First-principles data

Within HSE12s, a sheet of Te2Se (remark: doubtful) is found to have an electron affinity (EA) of 4.8 eV.

Within r2SCAN+rVV10, the Bi<sub>4</sub>Au<sub>3</sub>La<sub>3</sub>(100) surface [I-43d] (top layer 2 Bi, then La<sub>2</sub>Au<sub>2</sub>, from the bulk band edges) is found to have a surface electron affinity (EA) of 3.8 eV.

the As<sub>5</sub>Te<sub>7</sub>I(20-1) surface [Cm] (top layer Te, then Te and As, from the bulk band edges) was studied in r2SCAN+rVV10, where its surface electron affinity (EA) equals 4.3 eV.

Within HSE06 hybrid DFT, the FeC<sub>6</sub>H<sub>2</sub>O<sub>4</sub>N<sub>2</sub>·2H<sub>2</sub>O(110) surface [P-1] (top layer 2 H, then O and FeC<sub>6</sub>H<sub>2</sub>O<sub>4</sub>N<sub>2</sub>, from the bulk band edges) is found to have a surface electron affinity (EA) of 3.2 eV.